First-principles data

| Crystal | Space group | Case | Method | Work function φ [eV] |
|---|---|---|---|---|
| Heusler AlPd₂Sc | - | (110) slab | LDA | 4.22 |
| NaGe3P3 | Pmc21 | (011) surface, ending in Ge over Na | r2SCAN | 4.22 |
| HfGe | - | (001) film, thickness ~10 Å, Pb replacing the outermost Ge atoms | WC | 4.02 |
| Ca2Cu2Ga | Immm | (101) surface, ending in Ca over Ga | r2SCAN | 2.79 |
| Nb₂TaO₆ | P4₂/mnm | (001) slab, 17.5 Å thick film | PBEsol | 3.32 |
| InAu₃Mg₂Y₃ | Amm2 | (010) slab, a half-occupied layer of Mg termination above Au | r2SCAN | 3.60 |
| AuMg₂Ba | R3m | (112̄0) slab, 9.6 Å thick film | HISS | 2.86 |
| LaFe2AsN | Cmcm | (001) surface, ending in half a plane of LaAs over Fe | r2SCAN | 3.36 |